r2SCAN+rVV10 run on Si2BP (I-42d) finished: net magnetic moment μ = 0.0 Bohr magnetons per atom
r2SCAN+rVV10 shifted to the HSE06 gap run on AuRb3Te2 (R-3c) finished: optical absorption edge at 1 μm⁻¹ (direct transitions only) = 3.43 eV, calculated excess of the optical onset over the energy gap = 0.52 eV, optical absorption edge at 10 μm⁻¹ (direct transitions only) = 3.68 eV, direct absorption coefficient at 589 nm = 0.00 per μm, theoretical maximum power conversion efficiency of a 0.5 μm thick solar cell from direct absorption = 1.9 %
DFT-r2SCAN run on BiZrSc (P4/nmm) finished: ρ (I ∥ a) at 300 K = 40 μΩ-cm, resistivity ρc at T = 300 K = 160 μΩ-cm
optB88-vdW run on PtSnNbS6 (P3m1) finished: cell volume per atom = 21 A^3/atom